{"formula": "OsSbP", "sg": "Pmn2₁, no. 31", "xc": "PBEsol0", "volume of the conventional unit cell [Å³]": 104.3, "number of formula units Z": 2}
{"formula": "Mg₆SiCTe₂", "sg": "Fm3̄m, no. 225", "xc": "DFT-LDA", "volume of the conventional unit cell [Å³]": 818.2, "number of atoms in the cell": 40}
{"formula": "Mg₂NbN₃", "sg": "C2/c, no. 15", "xc": "r2SCAN meta-GGA", "volume of the conventional unit cell (24 atoms) [Å³]": 294.2}
{"formula": "InAlPBi", "sg": "P3m1, no. 156", "xc": "r2SCAN meta-GGA", "volume of the conventional unit cell [Å³]": 114.9, "number of formula units Z": 1}
{"formula": "Ge2Sb2Se2Te3", "sg": "Cm", "xc": "MACE-MPA-0 (machine-learned potential)", "volume of the conventional unit cell (Z = 2) [Å³]": 545.5}
{"formula": "Y₂NiAuC", "sg": "P4/mmm, no. 123", "xc": "HSE06 hybrid DFT", "volume of the conventional unit cell [Å³]": 91.06, "number of formula units Z": 1, "volume per atom [Å³]": 18.21}
{"formula": "Cu₂InGaO₄", "sg": "P3̄m1, no. 164", "xc": "DFT (PBE)", "volume of the conventional unit cell [Å³]": 104.1, "number of formula units Z": 1}
{"formula": "TcNiSi₂", "sg": "P4/mmm, no. 123", "xc": "r2SCAN meta-GGA", "volume of the conventional unit cell (4 atoms) [Å³]": 47.84}
{"formula": "Pd5SnGe2", "sg": "I4/mcm", "xc": "r2SCAN meta-GGA", "volume of the conventional unit cell (Z = 4) [Å³]": 505.3, "volume per atom [Å³]": 15.79}
{"formula": "CV2", "sg": "P-3m1", "xc": "PET-MAD-S 1.6 (machine-learned potential)", "volume of the conventional unit cell (3 atoms) [Å³]": 32.25, "volume per atom [Å³]": 10.75}
{"formula": "TiNbRu₄Rh₂Al₄", "sg": "C2/m, no. 12", "xc": "HSE06 hybrid DFT", "volume of the conventional unit cell [Å³]": 330.0, "number of formula units Z": 2}
{"formula": "Cs4MgP2", "sg": "R-3m", "xc": "r2SCAN+rVV10", "volume of the conventional unit cell (hexagonal axes) [Å³]": 943.5, "number of atoms in the cell": 21}
{"formula": "YHfB4", "sg": "P6/mmm", "xc": "r2SCAN meta-GGA", "volume of the conventional unit cell [Å³]": 65.49, "number of atoms in the cell": 6, "volume per atom [Å³]": 10.91}
{"formula": "Mg₄TeSe₃", "sg": "R3̄m, no. 166", "xc": "r2SCAN+rVV10", "volume of the conventional unit cell (hexagonal axes) [Å³]": 519.1, "number of formula units Z": 3}
{"formula": "MgInAlGeAs₄", "sg": "I4̄, no. 82", "xc": "r2SCAN meta-GGA", "volume of the conventional unit cell (Z = 2) [Å³]": 400.3}
{"formula": "ScAgCuSi", "sg": "F-43m", "xc": "HSEsol", "volume of the conventional unit cell [Å³]": 244.2, "number of formula units Z": 4, "volume per atom [Å³]": 15.27}